formula, space group, theory, density of states at the Fermi level with spin-orbit coupling [per eV per atom]
Cu2Au, "I4/mmm, tetragonal", r2SCAN meta-GGA, 0.29
PtCuAg, "I4mm, tetragonal", r2SCAN meta-GGA, 0.38